orthorhombic Ba3Ag4Al4 [Cmcm, orthorhombic] by r²SCAN -> intraband plasma frequency 1.72 eV, square root of the mean-square Fermi velocity 2.88 ×10⁵ m/s, ρ·λ 52.7 ×10⁻¹⁶ Ω m², minimum unscreened plasma frequency 1.60 eV, maximum plasma energy ħω_p 1.78 eV, product of resistivity and electron mean free path along the most favourable axis 47.8 ×10⁻¹⁶ Ω m²
rhombohedral CsGdPo2 [R-3m, rhombohedral] by r2SCAN+rVV10 -> total magnetic moment per atom 0.00 μB per atom
orthorhombic aluminium antimonate (AlSbO4) [Cmmm, orthorhombic], for T = 300 K by r²SCAN -> phonon frequency below which 50% of the heat is carried for a grain size of 100 nm 177 cm⁻¹, phonon frequency below which 90% of the heat is carried for a grain size of 100 nm 364 cm⁻¹
trigonal indium sesquiselenide (In2Se3) [P-3m1, trigonal], Se 3d core level, reference: 2H-NbSe2, in space group 194 by r²SCAN -> EB measured from E_VBM 52.84 eV, binding energy shift ΔEB -0.26 eV, initial-state core-level shift -0.60 eV, final-state contribution to the core-level shift 0.35 eV
orthorhombic Ca2In2O5 [Ima2, orthorhombic] by r2SCAN shifted to the HSE06 gap -> calculated offset of the absorption onset above the band gap 1.07 eV, absorption threshold for vertical transitions at α = 10 μm⁻¹ 4.07 eV, direct absorption coefficient at 589 nm 0.00 per μm, photovoltaic efficiency limit of a 0.5 μm film from direct optical transitions 1.1 %
tetragonal Ca3Ag2Zn [P4/mmm, tetragonal], (110)-oriented surface, 5.1 Å thick film by PBEsol -> surface formation energy 0.65 J/m^2
a-(ZrO2)0.51(HfO2)0.35(ZnO)0.14 by r2SCAN+rVV10 (remark: a learned potential made the glass) -> gravimetric density 6.838 g cm⁻³, modulus of elasticity 134.742 GPa, avg. CN of cations 6.118, mean bond distance 2.104 Å, energy of formation -3.468 eV per atom
Ag2InGaTe4 [I-4], Ag on In's site, in the growth that favours it most by r2SCAN+rVV10 with HSE06 band edges (remark: further charges may be stable) -> formation energy with the Fermi level at midgap 0.70 eV
half-Heusler VCoSn, for T = 600 K by r²SCAN -> frequency below which phonons contribute 50% of κL 85 cm⁻¹, frequency below which phonons contribute 90% of κL 227 cm⁻¹
chinleite-(Nd) (NaNd(SO4)2·H2O) by r²SCAN -> electric field gradient Vzz at Na -0.83 ×10²¹ V/m², asymmetry parameter η of the Na EFG tensor 0.38, modulus of the sodium nuclear quadrupole coupling e²Qq/h 2.08 MHz, highest-frequency Na NQR line 1.06 MHz, electric field gradient Vzz at H 4.16 ×10²¹ V/m², asymmetry parameter η of the H EFG tensor 0.12
monoclinic Cd2C3 [C2/m, monoclinic] by PBEsol -> strong-absorption onset (α = 10 μm⁻¹) 2.436 eV, reflectivity at 589 nm 27.75 %, index of refraction n for 589 nm light 3.202, imaginary refractive index (589 nm) 0.266, index of refraction n for 193 nm light 2.033, imaginary refractive index (193 nm) 1.211
vysotskite (PdS) [P42/m] by r²SCAN -> enthalpy of formation -0.47 eV per atom [experimental value: formation enthalpy -77 kJ/mol (tetragonal)]
tetragonal HfZrNb4N2 [P4mm, tetragonal], 1:1 superlattice by HSE06 -> enthalpy of formation -0.87 eV per atom
trigonal BaLa2Co3O9 [P-3, trigonal] by r2SCAN+U -> electric field gradient Vzz at Ba 8.15 ×10²¹ V/m², asymmetry parameter η of the Ba EFG tensor 0.02, modulus of the barium nuclear quadrupole coupling e²Qq/h 46.5 MHz, highest-frequency Ba NQR line 23.2 MHz, electric field gradient Vzz at La -1.96 ×10²¹ V/m², asymmetry parameter η of the La EFG tensor 0.54
tetragonal LaNi2Bi2 [P4/nmm, tetragonal] by r²SCAN -> distance between the nearest nickel and bismuth atoms 2.57 Å, distance between the nearest lanthanum and nickel atoms 3.31 Å
scheelite-type BaMoO4 [I41/a], +1.5% uniaxial strain along [100] by HSE06 -> c 12.73 Å, volumetric mass density 4.867 g cm⁻³, average nearest-neighbour interatomic distance 1.926 Å, shortest center-to-vertex distance in the Ba coordination polyhedron 2.747 Å, first-shell Ba bond distance (max.) 2.816 Å, mean transverse normal strain -0.544 % [experimental value: unstrained BaMoO4 (I41/a): density 4.975 g/cm³ (298 K); unstrained BaMoO4 (scheelite, I41/a): a = 5.56, c = 12.76 Å]
orthorhombic ScSbO4 [Cmmm, orthorhombic] by r²SCAN -> enthalpy of formation -2.55 eV per atom
monoclinic SiSeS [P2_1/c, monoclinic] by r2SCAN+rVV10 -> second-order elastic constant C46 -7.3 GPa
cubic Ta4Fe2N [Fd-3m, cubic] by r²SCAN -> rms vibrational amplitude of tantalum along a single axis at T = 298 K 0.053 Å, rms vibrational amplitude of iron along a single axis at T = 298 K 0.062 Å, rms vibrational amplitude of nitrogen along a single axis at T = 298 K 0.059 Å
monoclinic AuSbS3 [P2_1/c, monoclinic] by r2SCAN+rVV10 -> energy above the hull (EAH) 88 meV per atom, cohesive energy per atom 3.28 eV per atom, volumetric mass density 5.30 g cm⁻³, formation energy per atom including spin-orbit coupling -0.113 eV per atom
hexagonal BaCeN2 [P6_3/mmc, hexagonal], for T = 300 K by r²SCAN -> third-order anharmonic force in classically sampled thermal configurations as a percent of the harmonic force 14, percentage share of four-phonon interactions in the scattering of heat-conducting phonons 9, 100 × κC/(κP + κC) 11
TaSn3S5TeSe2 [Pm] by r2SCAN+rVV10 -> DOS near EF (about ±0.4 eV) 0.203 states/eV per atom, highest zone-center phonon frequency of the computed cell 333.2 cm⁻¹, excess enthalpy over a mechanical mixture of Pm TaSn3S5Se3 and Pm TaSn3S5Te3 6.664 meV per atom
tetragonal copper niobium selenide (Cu3NbSe4) [I-42m, tetragonal] by LDA (remark: doubtful: it includes the strain energy of another functional's geometry) -> enthalpy of formation -0.19 eV per atom
La2YCu3O6 [C2/m], (110) surface, 7.2 Å film by LDA (remark: doubtful: it includes the strain energy of another functional's geometry) -> surface formation energy 0.84 J/m^2
Na2Cu2MnS4 [C2/m] by r²SCAN -> enthalpy of formation -0.82 eV per atom
cubic La3SnC [Pm-3m, cubic] by r²SCAN -> unscreened free-carrier plasma energy ħω_p 2.99 eV, lowest plasmon energy 7.09 eV, solar absorptivity of the opaque material 54 %, luminous transmittance of a 10 nm thick film 31 %, avg. Im ε_inter for λ from 800 to 2500 nm 18
cubic Fe10AlB3 [Fm-3m, cubic] by r²SCAN -> Fe 3d electron count per atom (filled states) 6.7, band center ε_3d − EF of occupied Fe states -2.82 eV, Al 3p electron count per atom (filled states) 2.7, band center ε_3p − EF of occupied Al states -3.73 eV, B 2p electron count per atom (filled states) 2.9, band center ε_2p − EF of occupied B states -4.38 eV
Ir2VSi [P4/mmm] by r²SCAN -> interband imaginary permittivity ε″ at 0.5 eV 44, interband imaginary permittivity ε″ at 0.75 eV 15, interband imaginary permittivity ε″ at 1 eV 10, interband imaginary permittivity ε″ at 1.25 eV 12, interband imaginary permittivity ε″ at 1.5 eV 13, interband imaginary permittivity ε″ at 2 eV 21
orthorhombic RhAsS [Pca2_1, orthorhombic] by r²SCAN -> bulk modulus B 155 GPa
Rb2Na2TeSe [P4mm] by r2SCAN+rVV10 -> volume 33.5 Å3/atom
tetragonal Ti8CoCu3 [P4/mmm, tetragonal] by r²SCAN -> second-order elastic constant C11 226 GPa, second-order elastic constant C12 74.1 GPa, second-order elastic constant C13 112 GPa, second-order elastic constant C33 173 GPa, second-order elastic constant C44 87.3 GPa, second-order elastic constant C66 51.9 GPa
AgZr2TeO8 [C2/m] by r²SCAN -> second-order elastic constant C46 0.7 GPa